compound	space group	functional	result
Ti2Ta5	I4/mmm, #139	GGA-PBEsol	conventional cell volume 242.8 Å³; number of formula units Z 2; volume per atom 17.34 Å³
GeSc2Se2Te2	I-4m2	SevenNet-l3i5 (machine-learned potential)	conventional cell volume 369.1 Å³; number of atoms in the cell 14; volume per atom 26.37 Å³